Simulation summary

* trigonal Ba$_3$Ge$_6$O$_{12}$N$_2$ (space group P-3), hole-type charge carriers: r²SCAN + spin-orbit coupling S (600 K, doping 1e+18 cm⁻³) 770 uV/K, S (600 K, doping 1e+19 cm⁻³) 572 uV/K, S (600 K, doping 1e+20 cm⁻³) 374 uV/K, S (600 K, doping 1e+21 cm⁻³) 179 uV/K